DFT results

Formula & Symmetry & Theory & Remark & Result \\
\hline
CaBiSe$_{2}$F & P4/nmm & r²SCAN+rVV10 & - & 50 K vibrational entropy 27.5 J/(mol K); 100 K vibrational entropy 73.5 J/(mol K); 200 K vibrational entropy 143.0 J/(mol K); 298 K vibrational entropy 189.0 J/(mol K); 600 K vibrational entropy 274.0 J/(mol K); 1000 K vibrational entropy 337.0 J/(mol K) \\
non-crystalline Co-B (11 at.% B, balance Co) & - & r²SCAN & a learned potential made the glass; some cells are partly ordered & vibrational entropy at 300 K 3.28 k_B per atom; zero-point energy 42.8 meV atom⁻¹ \\
LiHoGe & P$\bar{6}$2m & r²SCAN & - & 50 K vibrational entropy 10.5 J/(mol K); 100 K vibrational entropy 32.7 J/(mol K); 200 K vibrational entropy 68.7 J/(mol K); 298 K vibrational entropy 94.5 J/(mol K); 600 K vibrational entropy 144.0 J/(mol K); 1000 K vibrational entropy 181.8 J/(mol K) \\
CaAg$_{2}$Ga$_{2}$ & P4/nmm & r²SCAN & - & convex hull distance ΔE$_{hull}$ 76 meV atom⁻¹; cohesive energy per atom 2.98 eV/atom; density of states at the Fermi level 0.44 per eV per atom; unrenormalized Sommerfeld coefficient γ$_{0}$ 5.20 mJ/(mol K²); density ρ 6.40 g/cm3 \\
Sc12Co5In & Immm & r²SCAN & - & convex hull distance ΔE$_{hull}$ 6 meV atom⁻¹; cohesive energy per atom 4.37 eV/atom; density of states at the Fermi level 0.50 per eV per atom; unrenormalized Sommerfeld coefficient γ$_{0}$ 21.1 mJ/(mol K²); density ρ 4.49 g/cm3 \\
non-crystalline Cu$_{9}$Hf & - & r²SCAN & a learned potential made the glass; some cells are partly ordered & density of states at the Fermi level 0.41 per eV per atom; γ$_{band}$ 1.15 ×10⁻⁴ k_B/K per atom \\
Ni$_{15}$ZnGe$_{4}$ & P4/mmm & r²SCAN & - & convex hull distance ΔE$_{hull}$ 5 meV atom⁻¹; cohesive energy per atom 4.56 eV/atom; density of states at the Fermi level 0.54 per eV per atom; unrenormalized Sommerfeld coefficient γ$_{0}$ 25.6 mJ/(mol K²); density ρ 9.30 g/cm3 \\
MgPSe2S & C2/m & r²SCAN+rVV10 & - & isochoric molar heat capacity at 50 K 29.5 J/(mol K); isochoric molar heat capacity at 100 K 64.5 J/(mol K); isochoric molar heat capacity at 200 K 97.5 J/(mol K); isochoric molar heat capacity at 298 K 110.0 J/(mol K); isochoric molar heat capacity at 600 K 120.5 J/(mol K); isochoric molar heat capacity at 1000 K 123.0 J/(mol K) \\
TiGa$_{2}$Sn$_{2}$ & Pn$\bar{3}$m & PET-MAD, harmonic, at constant volume, on a structure that the potential relaxed and DFT didn't & - & constant-volume heat capacity C$_{V}$ at 298 K (MLIP, harmonic approximation) 118.0 J/(mol K) \\
YNi$_{2}$Ge & Pnma & r²SCAN & - & convex hull distance ΔE$_{hull}$ 39 meV atom⁻¹; cohesive energy per atom 4.94 eV/atom; density of states at the Fermi level 0.44 per eV per atom; unrenormalized Sommerfeld coefficient γ$_{0}$ 4.12 mJ/(mol K²); density ρ 7.37 g/cm3 \\
molybdenum diselenide (MoSe2) & C2/m & PBEsol+DMFT & - & γ 1.200 mJ/(mol K²) \\
IrPd$_{3}$Pt$_{4}$ & I4/mmm & r²SCAN & - & convex hull distance ΔE$_{hull}$ 46 meV atom⁻¹; cohesive energy per atom 5.25 eV/atom; density of states at the Fermi level 1.55 per eV per atom; unrenormalized Sommerfeld coefficient γ$_{0}$ 29.28 mJ/(mol K²); density ρ 17.92 g/cm3; spin-orbit-corrected formation energy per atom 0.007 eV/atom \\
NiMnPdS$_{4}$ & Imma & r²SCAN & - & convex hull distance ΔE$_{hull}$ 73 meV atom⁻¹; cohesive energy per atom 3.96 eV/atom; density of states at the Fermi level 0.39 per eV per atom; unrenormalized Sommerfeld coefficient γ$_{0}$ 6.44 mJ/(mol K²); density ρ 4.96 g/cm3 \\
Hf$_{2}$MoO$_{6}$ & P$\bar{1}$ & r²SCAN+U & - & isochoric molar heat capacity at 50 K 20.7 J/(mol K); isochoric molar heat capacity at 100 K 61.2 J/(mol K); isochoric molar heat capacity at 200 K 129.6 J/(mol K); isochoric molar heat capacity at 298 K 168.3 J/(mol K); isochoric molar heat capacity at 600 K 207.0 J/(mol K); isochoric molar heat capacity at 1000 K 217.8 J/(mol K) \\
ScAl$_{2}$Si$_{2}$ & P$\bar{3}$m1 & PBEsol & - & lowest ω$_{opt}$(Γ) (< 0 if imaginary) 158.5 cm^-1; isotropically averaged linear thermal expansion coefficient (TEC) at 300 K 10.38 ppm/K; mode-averaged Grüneisen parameter at T = 300 K 1.332; constant-pressure heat capacity at 300 K 111.55 J/(mol K); S_298.15 124.10 J/(mol K) \\
amorphous Sb36Ge28S19Te17 & - & r²SCAN+rVV10 & a learned potential made the glass & vibrational entropy at 300 K 5.04 k_B per atom; zero-point energy 25.5 meV atom⁻¹ \\
LaMgZn & Pmma & r²SCAN & - & convex hull distance ΔE$_{hull}$ 69 meV atom⁻¹; cohesive energy per atom 2.59 eV/atom; density of states at the Fermi level 0.72 per eV per atom; unrenormalized Sommerfeld coefficient γ$_{0}$ 5.07 mJ/(mol K²); density ρ 4.98 g/cm3 \\
Na2P2S6 & P21/m & r²SCAN & - & 50 K vibrational entropy 45 J/(mol K); 100 K vibrational entropy 114 J/(mol K); 200 K vibrational entropy 225 J/(mol K); 298 K vibrational entropy 306 J/(mol K); 600 K vibrational entropy 466 J/(mol K); 1000 K vibrational entropy 590 J/(mol K) \\
K$_{2}$PtS$_{2}$ & Immm & r²SCAN & - & 50 K vibrational entropy 22.0 J/(mol K); 100 K vibrational entropy 64.0 J/(mol K); 200 K vibrational entropy 130.0 J/(mol K); 298 K vibrational entropy 175.0 J/(mol K); 600 K vibrational entropy 259.0 J/(mol K); 1000 K vibrational entropy 322.0 J/(mol K) \\
TaVNi$_{6}$ & Cmmm & PBEsol+DMFT & - & γ 13.704 mJ/(mol K²) \\
La$_{3}$SnS$_{6}$ & Cmc2$_{1}$ & r²SCAN+rVV10 & - & convex hull distance ΔE$_{hull}$ 76 meV atom⁻¹; cohesive energy per atom 5.44 eV/atom; density of states at the Fermi level 0.13 per eV per atom; unrenormalized Sommerfeld coefficient γ$_{0}$ 3.0 mJ/(mol K²); density ρ 4.56 g/cm3; spin-orbit-corrected formation energy per atom -1.974 eV/atom \\
Ta$_{4}$NbGeB$_{2}$ & I4/mcm & r²SCAN & - & convex hull distance ΔE$_{hull}$ 2 meV atom⁻¹; cohesive energy per atom 7.48 eV/atom; density of states at the Fermi level 0.29 per eV per atom; unrenormalized Sommerfeld coefficient γ$_{0}$ 5.36 mJ/(mol K²); density ρ 13.32 g/cm3; spin-orbit-corrected formation energy per atom -0.666 eV/atom \\
ordered Mg$_{0.5}$Cd$_{0.5}$Zn$_{2}$Rh$_{4}$Si & I4/mmm & PBEsol+DMFT & - & γ 7.144 mJ/(mol K²) \\
Ca$_{3}$YZn$_{4}$ & P4/mmm & r²SCAN & - & convex hull distance ΔE$_{hull}$ 25 meV atom⁻¹; cohesive energy per atom 2.30 eV/atom; density of states at the Fermi level 0.60 per eV per atom; unrenormalized Sommerfeld coefficient γ$_{0}$ 11.36 mJ/(mol K²); density ρ 4.08 g/cm3 \\